Simulation summary

HSE predicts that an As vacancy defect in tetragonal As2O5 (position 4a, x/a = 0.1, y/b = 0.1, z/c = 0) has a (-1/-3) level relative to the valence band maximum of 2.97 eV, a (-1/-3) level's depth below the conduction band minimum of 0.72 eV, a (-3/-5) level relative to the valence band maximum of 3.63 eV and a (-3/-5) level's depth below the conduction band minimum of 0.05 eV.
r²SCAN+rVV10 gives cubic CaO (100) on a trigonal CaMg2N2 (10-11) substrate an ideal work of separation (W_sep) of 1.46 J m-2, a minimum atom–atom distance between film and substrate of 2.00 angstrom and an interface dipole of -0.349 eV.
r²SCAN gives Mg3B7O13F (space group R3c) (at 600 K) a lattice thermal conductivity along the a axis within a single 100 nm grain of 5.4 W/mK, a lattice contribution to the thermal conductivity along b within one grain of size 100 nm of 5.4 W/mK and a κL ∥ c (within one 100 nm grain) of 5.1 W/mK.
r²SCAN predicts that CaPtSi (space group Pnma) has a DOS at EF of 0.44 per eV per atom.
r²SCAN gives Ti2TaInC2 (space group P63/mmc) a density ρ of 8.40 g/cm^3, a cohesive energy Ec of 6.67 eV atom⁻¹ and a density of states at the Fermi energy of 0.291 per eV per atom.
r²SCAN with HSE06 band edges predicts that As-site P in Ti2Ru3As2 (space group #160) (Wyckoff 3a (0, 0, 0.25), at the chemical potential limit that most favors the defect) has a formation energy (EF = Eg/2) of 0.42 eV.
PET-OMat-S (machine-learned potential) predicts that cadmoselite (CdSe) ((10-10)-plane biaxial strain: -1%) has a strain-induced change in total energy of 1.253 meV/atom and an average of the two in-plane principal stresses (tension taken as positive) of -0.678 GPa.
r²SCAN predicts that SrMgCuGe2 (space group #119) has an unscreened free-electron (Drude) plasma energy of 4.32 eV, a lowest principal unscreened plasma frequency of 3.82 eV, a lowest plasmon energy of 13.79 eV, an opaque-surface solar absorptance α_sol of 52 %, a visible light transmittance of a 10 nm film of 31 % and an energy width ΔE of the hyperbolic window of 0.00 eV.
r²SCAN predicts that Ca2Zn4Ga3Al (space group P-4m2) has a V/N of 18.8 Å3/atom.
r²SCAN+SOC gives free holes in SrCaLaSbO6 (space group #7) (remark: The holes are so heavy that they may hop rather than move in bands, which the calculation assumes) a thermoelectric power at 900 K and a carrier density of 1e+18 cm⁻³ of 855 μV/K, a thermoelectric power at 900 K and a carrier density of 1e+19 cm⁻³ of 657 μV/K, a thermoelectric power at 900 K and a carrier density of 1e+20 cm⁻³ of 458 μV/K and a thermoelectric power at 900 K and a carrier density of 1e+21 cm⁻³ of 261 μV/K.
r²SCAN+rVV10 with HSE06 band edges gives a cubic LaS (100) contact on cubic GaP (110) (remark: this method failed a lab check: a barrier's change between two metals on one substrate) a φBn of 1.70 eV and a φBp of 0.51 eV.
r²SCAN+SOC predicts that HfPtSi (space group #62) (remark: The undoped crystal's own electrons and holes change the coefficient by 10 μV/K or more up to 10²⁰ per cm³ at 300 K, up to 10²¹ at 600 K and up to 10²¹ at 900 K, and the second set's often at heavier doping and lower temperature too. Those values, of which some even have their sign reversed, hang on the overlap, and on giving electrons and holes the same relaxation time. HSE06 gives these bands no gap) has a Seebeck tensor component Saa at 300 K without doping of 34 μV/K, a Seebeck tensor component Saa at 600 K without doping of 55 μV/K, a Seebeck tensor component Saa at 900 K without doping of 38 μV/K, a Sb (undoped, 300 K) of -23 μV/K, a Sb (undoped, 600 K) of -32 μV/K and a Sb (undoped, 900 K) of -33 μV/K.
HSE gives AgCuO2 (space group #47) a calculated band gap in one spin channel of 1.84 eV.
r²SCAN+rVV10 predicts that the (100) YAu3(NO2)4(NO3)16 surface (space group #2) has a surface formation energy of 0.30 J m-2.
r²SCAN predicts that C1b MnRhSb has a lightness (L*) of 68, an a* coordinate in CIELAB color space of 0.00, a CIE b* of -8 and a CIE 1976 a,b chroma of 8.
AM05 gives In-site Pb (site 2 of 3) in In3Al3P5As (space group #1) (1 in every 6 substituted) a calculated widest gap in the density of states around EF of 0.268 eV and a calculated highest occupied to lowest unoccupied eigenvalue gap of 0.000 eV.
r²SCAN+rVV10 and r²SCAN gives InGa2As3 (space group Cc) (remark: signs depend on the cell's orientation) a piezoelectric stress coefficient e31 of -0.09 C m⁻², a piezoelectric stress coefficient e32 of -0.10 C m⁻², a piezoelectric stress coefficient e33 of 0.17 C m⁻² and a piezoelectric stress coefficient e35 of 0.00 C m⁻².
HSE gives Cs2PbI4 (space group C2/m) (remark: without LO-TO splitting) a highest phonon wavenumber at q = 0 (without LO–TO splitting) of 91 cm-1.
r²SCAN predicts that Mg4NiBi (space group Immm) has an enthalpy of formation of -0.14 eV atom⁻¹.
r²SCAN gives the 189Os Mössbauer spectrum of NpOsPN (space group #129) an Os Mössbauer isomer shift with respect to the ¹⁸⁹Ir source of 0.53 mm/s.
r²SCAN gives La2MgRh4As3 (space group #115) a lanthanum 5d occupation number per atom of 2.2, a normalized first moment of the occupied La 5d projected density of states about EF of -2.84 eV, a lanthanum 4f occupation number per atom of 0.2, a normalized first moment of the occupied La 4f projected density of states about EF of -1.95 eV, a rhodium 4d occupation number per atom of 8.4 and a normalized first moment of the occupied Rh 4d projected density of states about EF of -2.78 eV.
r²SCAN predicts that Ti5SbP2 (space group #140) has a modulus of elasticity in shear of 98.5 GPa, a Young's modulus E of 241 GPa, a Poisson's ratio ν of 0.22, a density ρ of 5.56 g/cm^3, a bulk modulus of 145 GPa and an elastic anisotropy index Aᵁ of 0.05.
vdW-DF2 predicts that Sc3InO (space group #221) has a DOS within ~0.2 eV of EF of 0.760 states/eV per atom, a G_VRH of 49.77 GPa, a Hill-averaged Young's modulus of 125.6 GPa, an elastic tensor component C11 of 148.0 GPa, an elastic tensor component C12 of 58.10 GPa and an elastic tensor component C44 of 53.29 GPa.
r²SCAN+rVV10 gives FrLuCuS3 (space group #63) a N(EF) with SOC of 0.52 per eV per atom.
r²SCAN predicts that Pd3Au2Bi (space group #65) has a volume-normalized absorption cross section of a small nanosphere in water (400–700 nm) of 14 μm²/μm³ and a volume-normalized absorption cross section of a small nanosphere in water (700–1350 nm) of 4.4 μm²/μm³.
r²SCAN predicts that CaZn2GaAl (space group #119) has a reflectance at a wavelength of 450 nm of 53 %, a reflectance at a wavelength of 550 nm of 62 %, a reflectance at a wavelength of 633 nm of 54 % and a reflectance at a wavelength of 650 nm of 53 %.
r²SCAN+rVV10 gives C13H13NO2 (space group #9) a V/N of 8.3 Å3/atom.
r²SCAN on a learned potential's paths gives O migration by the vacancy mechanism in SnTa2O6 (space group C2/c) (charge: -2, path: the easiest) an E_mig of 1.10 eV.
r²SCAN+rVV10 predicts that Li2HgSiTe4 (space group #121) has an energy above the convex hull of 12 meV/atom, a cohesive energy Ec of 2.87 eV atom⁻¹, a density ρ of 5.22 g/cm^3 and a formation energy per atom including spin-orbit coupling of -0.512 eV atom⁻¹.
r²SCAN predicts that Sr6Au5Bi (space group #65) has an energy width ΔE of the hyperbolic window of 0.00 eV and a mean interband ε″ (800–2500 nm) of 21.
r²SCAN+rVV10 predicts that La2SeS (space group Pmmn) has a calculated energy band gap of 0.00 eV.
r²SCAN predicts that BaCoN3 (space group #12) has an energy above the convex hull of 0.0 meV/atom, a cohesive energy Ec of 4.64 eV atom⁻¹ and a density ρ of 4.20 g/cm^3.